Simulation summary

crystal & symmetry & theory & result \\
\hline
ZrTiO4 & P21/m & MACE-MPA-0 (machine-learned potential) & unit cell volume (12 atoms) 136.4 Å³ \\
In1 N2 Sc1 & R3m, No. 160 & MACE-MPA-0 (machine-learned potential) & unit cell volume (hexagonal axes, 24 atoms) 369.7 Å³ \\
Mo1 Ti1 & P4/mmm, No. 123 & DFT-PBEsol & unit cell volume 31.42 Å³; number of formula units Z 1 \\
Al4 N1 P3 & R3m, No. 160 & GFN1-xTB (tight binding) & unit cell volume (hexagonal axes) 465.7 Å³; number of atoms in the cell 24 \\